DFT results

[r2SCAN+rVV10] Fr₂HgCl₂F₂ (I4/mmm, #139): average Bader volume of Fr = 38.7 Å3, average Bader volume of Hg = 18.8 Å3, average Bader volume of Cl = 32.9 Å3, average Bader volume of F = 15.0 Å3
[r2SCAN+rVV10 shifted to the HSE06 gap] Rb2Te5 (C2/m): principal refractive index at 589 nm (axis close to the bc-plane normal) = 2.19, real part of the refractive index for E ∥ b at 589 nm = 4.75, refractive index (589 nm, 10° from c) = 4.95